AgBiSCl2 in Cmcm by r2SCAN with HSE06 band edges -> n-type pinning energy below the conduction band minimum 0.57 eV
ScRhF6 in R-3 by r2SCAN with HSE06 band edges (remark: only lower bounds) -> n-type pinning energy below the conduction band minimum 0.42 eV
InAlSb2 in I-42d by r2SCAN+rVV10 with HSE06 band edges -> n-type pinning energy below the conduction band minimum -0.13 eV